Simulation summary

compound; method; spin magnetic moment of Gd [μB]
cubic Gd₂O₃; LAK; 6.92